At the HSE06 hybrid DFT level, Cu2MnSnTeSe3 (Cm) shows a cell volume (16 atoms) of 408.2 Å³.
According to r2SCAN meta-GGA, Mo2Ru3Ni (P-6m2) (remark: doubtful) has a cell volume (6 atoms) of 83.10 Å³ and a volume per atom of 13.85 Å³.
At the DFT (PBE) level, antiperovskite Ca3NSb shows a cell volume of 115.7 Å³ and a number of formula units Z of 1.
According to r²SCAN+SOC, V4N3 (I4/mmm) has a cell volume (Z = 2) of 131.2 Å³ and a volume per atom of 9.374 Å³.
According to DFT (PBEsol), GaAl3Sb4 (Pmm2) has a cell volume (8 atoms) of 222.8 Å³.
At the r2SCAN meta-GGA level, PaCuPO (P4/nmm) shows a cell volume (8 atoms) of 118.4 Å³.
According to MACE-MPA-0 (machine-learned potential), Y3Ni2CuAl3 (P-62m) has a cell volume of 167.1 Å³ and a number of formula units Z of 1.
According to r²SCAN+rVV10, MgIn5Te8 (C2) has a cell volume (28 atoms) of 1008 Å³.